Computed values

* trigonal WMo3Se4S4 in #156: r2SCAN+rVV10 electron occupation of the 5d subshell per tungsten atom 5.0, W 5d-band center vs. VBM (occupied states) -3.00 eV, electron occupation of the 4d subshell per molybdenum atom 5.2, Mo 4d-band center vs. VBM (occupied states) -3.51 eV, electron occupation of the 4p subshell per selenium atom 4.2, Se 4p-band center vs. VBM (occupied states) -3.48 eV
* monoclinic NbAt4 in #12: r2SCAN+rVV10 electron occupation of the 4d subshell per niobium atom 4.1, Nb 4d-band center vs. VBM (occupied states) -2.59 eV, electron occupation of the 6p subshell per astatine atom 5.1, At 6p-band center vs. VBM (occupied states) -2.56 eV
* TaNb3Ga2B2 in P3m1: DFT-r2SCAN electron occupation of the 5d subshell per tantalum atom 3.9, tantalum 5d band centre (filled states only, Fermi level at zero) -2.73 eV, electron occupation of the 4d subshell per niobium atom 4.1, niobium 4d band centre (filled states only, Fermi level at zero) -2.53 eV, electron occupation of the 4s subshell per gallium atom 1.2, gallium 4s band centre (filled states only, Fermi level at zero) -6.07 eV
* monoclinic C12H16N2O6S2 in #14: r2SCAN+rVV10 electron occupation of the 2p subshell per carbon atom 2.9, C 2p-band center vs. VBM (occupied states) -4.75 eV, electron occupation of the 1s subshell per hydrogen atom 0.6, H 1s-band center vs. VBM (occupied states) -6.20 eV, electron occupation of the 2p subshell per oxygen atom 4.9, O 2p-band center vs. VBM (occupied states) -3.26 eV
* tetragonal SrCd2Ga2 in #139: DFT-r2SCAN electron occupation of the 4d subshell per cadmium atom 9.9, cadmium 4d band centre (filled states only, Fermi level at zero) -9.09 eV, electron occupation of the 4s subshell per gallium atom 1.4, gallium 4s band centre (filled states only, Fermi level at zero) -6.29 eV, electron occupation of the 4p subshell per gallium atom 3.1, gallium 4p band centre (filled states only, Fermi level at zero) -2.21 eV
* tetragonal BaMgPdGe2 in #119: DFT-r2SCAN electron occupation of the 4p subshell per germanium atom 3.5, germanium 4p band centre (filled states only, Fermi level at zero) -2.19 eV
* rhombohedral Cs3Np2Cl9 in #167: r2SCAN+U electron occupation of the 5p subshell per cesium atom 6.0, Cs 5p-band center vs. VBM (occupied states) -7.95 eV, electron occupation of the 6d subshell per neptunium atom 1.7, electron occupation of the 5f subshell per neptunium atom 4.2, Np 5f-band center vs. VBM (occupied states) -0.18 eV, electron occupation of the 3p subshell per chlorine atom 5.5
* tetragonal Mg2Ag2Zn5Al in #127: DFT-r2SCAN electron occupation of the 4d subshell per silver atom 9.8, silver 4d band centre (filled states only, Fermi level at zero) -5.92 eV, electron occupation of the 3d subshell per zinc atom 10, zinc 3d band centre (filled states only, Fermi level at zero) -7.68 eV, electron occupation of the 3p subshell per aluminum atom 3.3, aluminum 3p band centre (filled states only, Fermi level at zero) -3.59 eV
* hexagonal LaMg6In4 in #187: DFT-r2SCAN electron occupation of the 5p subshell per indium atom 3.3, indium 5p band centre (filled states only, Fermi level at zero) -2.33 eV
* Sr2ZnSi2 in C2/m: DFT-r2SCAN electron occupation of the 3d subshell per zinc atom 10, zinc 3d band centre (filled states only, Fermi level at zero) -7.67 eV, electron occupation of the 3p subshell per silicon atom 3.8, silicon 3p band centre (filled states only, Fermi level at zero) -2.32 eV
* orthorhombic Ta4Ir5In in #47: DFT-r2SCAN electron occupation of the 5d subshell per tantalum atom 3.9, tantalum 5d band centre (filled states only, Fermi level at zero) -3.09 eV, electron occupation of the 5d subshell per iridium atom 7.9, iridium 5d band centre (filled states only, Fermi level at zero) -3.36 eV, electron occupation of the 5s subshell per indium atom 1.0, indium 5s band centre (filled states only, Fermi level at zero) -7.14 eV
* orthorhombic AgScPaS4 in #74: DFT-r2SCAN electron occupation of the 4d subshell per silver atom 9.8, Ag 4d-band center vs. VBM (occupied states) -4.24 eV, electron occupation of the 3d subshell per scandium atom 1.6, electron occupation of the 6d subshell per protactinium atom 2.3, electron occupation of the 5f subshell per protactinium atom 1.8, Pa 5f-band center vs. VBM (occupied states) -1.27 eV
* tetragonal Pd2CuBi in #123: DFT-r2SCAN electron occupation of the 4d subshell per palladium atom 9.4, palladium 4d band centre (filled states only, Fermi level at zero) -2.69 eV, electron occupation of the 3d subshell per copper atom 9.8, copper 3d band centre (filled states only, Fermi level at zero) -2.06 eV, electron occupation of the 6s subshell per bismuth atom 1.8, bismuth 6s band centre (filled states only, Fermi level at zero) -10.63 eV
* YScBiSe in R3m: r2SCAN+rVV10 electron occupation of the 4d subshell per yttrium atom 2.1, electron occupation of the 3d subshell per scandium atom 1.8, scandium 3d band centre (filled states only, Fermi level at zero) -2.51 eV, electron occupation of the 6s subshell per bismuth atom 1.6, bismuth 6s band centre (filled states only, Fermi level at zero) -10.88 eV, electron occupation of the 6p subshell per bismuth atom 3.8
* monoclinic C6H4N10S2Zn in #15: r2SCAN+rVV10 electron occupation of the 1s subshell per hydrogen atom 0.7, H 1s-band center vs. VBM (occupied states) -7.79 eV, electron occupation of the 3p subshell per sulfur atom 4.3, S 3p-band center vs. VBM (occupied states) -1.63 eV
* cubic VMnRuSi in #216: DFT-r2SCAN electron occupation of the 3d subshell per vanadium atom 3.8, vanadium 3d band centre (filled states only, Fermi level at zero) -2.85 eV, electron occupation of the 3d subshell per manganese atom 6.1, manganese 3d band centre (filled states only, Fermi level at zero) -1.65 eV, electron occupation of the 4d subshell per ruthenium atom 7.5, ruthenium 4d band centre (filled states only, Fermi level at zero) -3.53 eV
* orthorhombic Hf7Co2As2 in #44: DFT-r2SCAN electron occupation of the 5d subshell per hafnium atom 3.0, hafnium 5d band centre (filled states only, Fermi level at zero) -2.20 eV, electron occupation of the 3d subshell per cobalt atom 7.8, cobalt 3d band centre (filled states only, Fermi level at zero) -2.18 eV, electron occupation of the 4s subshell per arsenic atom 1.5, arsenic 4s band centre (filled states only, Fermi level at zero) -11.89 eV
* Pt2AgAu in P4mm: DFT-r2SCAN electron occupation of the 5d subshell per platinum atom 9.1, platinum 5d band centre (filled states only, Fermi level at zero) -2.86 eV, electron occupation of the 4d subshell per silver atom 9.8, silver 4d band centre (filled states only, Fermi level at zero) -4.38 eV, electron occupation of the 5d subshell per gold atom 9.7, gold 5d band centre (filled states only, Fermi level at zero) -4.22 eV
* monoclinic Y6Ge2PS3 in #12: DFT-r2SCAN electron occupation of the 4d subshell per yttrium atom 2.0, electron occupation of the 4s subshell per germanium atom 1.3, germanium 4s band centre (filled states only, Fermi level at zero) -8.21 eV, electron occupation of the 4p subshell per germanium atom 3.2, germanium 4p band centre (filled states only, Fermi level at zero) -1.71 eV, electron occupation of the 3p subshell per phosphorus atom 4.0
* CaScAl2 in P4/mmm: DFT-r2SCAN electron occupation of the 3d subshell per scandium atom 1.9, scandium 3d band centre (filled states only, Fermi level at zero) -1.78 eV, electron occupation of the 3p subshell per aluminum atom 2.6, aluminum 3p band centre (filled states only, Fermi level at zero) -2.13 eV
* trigonal Ba3NpTi2O9 in #164: r2SCAN+U electron occupation of the 5p subshell per barium atom 5.9, Ba 5p-band center vs. VBM (occupied states) -11.86 eV, electron occupation of the 6d subshell per neptunium atom 1.5, Np 6d-band center vs. VBM (occupied states) -4.01 eV, electron occupation of the 5f subshell per neptunium atom 3.8, Np 5f-band center vs. VBM (occupied states) -1.01 eV
* hexagonal BaAu4Sn6 in #187: DFT-r2SCAN electron occupation of the 5p subshell per barium atom 6.0, barium 5p band centre (filled states only, Fermi level at zero) -14.34 eV, electron occupation of the 5d subshell per gold atom 9.6, gold 5d band centre (filled states only, Fermi level at zero) -5.07 eV, electron occupation of the 5s subshell per tin atom 1.7, tin 5s band centre (filled states only, Fermi level at zero) -7.00 eV
* 4H-BaRhO3 in P63/mmc: DFT-r2SCAN electron occupation of the 5p subshell per barium atom 5.9, barium 5p band centre (filled states only, Fermi level at zero) -11.87 eV, electron occupation of the 4d subshell per rhodium atom 7.0, rhodium 4d band centre (filled states only, Fermi level at zero) -3.84 eV, electron occupation of the 2p subshell per oxygen atom 5.0, oxygen 2p band centre (filled states only, Fermi level at zero) -3.62 eV
* orthorhombic CuNiAuO4 in #74: r2SCAN+U electron occupation of the 2p subshell per oxygen atom 5.0, oxygen 2p band centre (filled states only, Fermi level at zero) -4.32 eV
* rhombohedral TlCa3I8 in #166: r2SCAN+rVV10 electron occupation of the 6s subshell per thallium atom 1.7, thallium 6s band centre (filled states only, Fermi level at zero) -4.99 eV, electron occupation of the 6p subshell per thallium atom 1.3, electron occupation of the 5p subshell per iodine atom 5.5, iodine 5p band centre (filled states only, Fermi level at zero) -2.07 eV
* orthorhombic Hg3Ta2(SO4)F10 in #43: r2SCAN+rVV10 electron occupation of the 5d subshell per mercury atom 9.9, Hg 5d-band center vs. VBM (occupied states) -4.78 eV, electron occupation of the 5d subshell per tantalum atom 2.1, Ta 5d-band center vs. VBM (occupied states) -5.78 eV, electron occupation of the 3p subshell per sulfur atom 1.2, S 3p-band center vs. VBM (occupied states) -7.56 eV
* Cu2Mg3(AsO4)3 in C2/c: r2SCAN+U electron occupation of the 3d subshell per copper atom 9.5, Cu 3d-band center vs. VBM (occupied states) -2.90 eV, electron occupation of the 4s subshell per arsenic atom 0.5, As 4s-band center vs. VBM (occupied states) -9.97 eV, electron occupation of the 4p subshell per arsenic atom 1.2, As 4p-band center vs. VBM (occupied states) -6.24 eV
* monoclinic ZrPd2Au6 in #12: DFT-r2SCAN electron occupation of the 4d subshell per zirconium atom 2.9, zirconium 4d band centre (filled states only, Fermi level at zero) -3.49 eV, electron occupation of the 4d subshell per palladium atom 9.3, palladium 4d band centre (filled states only, Fermi level at zero) -2.94 eV, electron occupation of the 5d subshell per gold atom 9.7, gold 5d band centre (filled states only, Fermi level at zero) -4.68 eV
* tetragonal Ba2CaPt4Sb3 in #115: r2SCAN+rVV10 electron occupation of the 5p subshell per barium atom 6.0, barium 5p band centre (filled states only, Fermi level at zero) -13.62 eV, electron occupation of the 5d subshell per platinum atom 9.3, platinum 5d band centre (filled states only, Fermi level at zero) -3.31 eV, electron occupation of the 5s subshell per antimony atom 1.7, antimony 5s band centre (filled states only, Fermi level at zero) -10.00 eV
* tetragonal Zr5Ru4Rh in #123: DFT-r2SCAN electron occupation of the 4d subshell per zirconium atom 2.9, zirconium 4d band centre (filled states only, Fermi level at zero) -3.09 eV, electron occupation of the 4d subshell per ruthenium atom 7.4, ruthenium 4d band centre (filled states only, Fermi level at zero) -2.91 eV, electron occupation of the 4d subshell per rhodium atom 8.3, rhodium 4d band centre (filled states only, Fermi level at zero) -3.40 eV
* rhombohedral Sr5Ga9 in #166: DFT-r2SCAN electron occupation of the 4s subshell per gallium atom 1.2, gallium 4s band centre (filled states only, Fermi level at zero) -5.94 eV, electron occupation of the 4p subshell per gallium atom 2.5, gallium 4p band centre (filled states only, Fermi level at zero) -2.55 eV
* hexagonal K3P in #194: r2SCAN+rVV10 electron occupation of the 3p subshell per potassium atom 6.0, K 3p-band center vs. VBM (occupied states) -14.75 eV, electron occupation of the 3p subshell per phosphorus atom 4.8, P 3p-band center vs. VBM (occupied states) -0.35 eV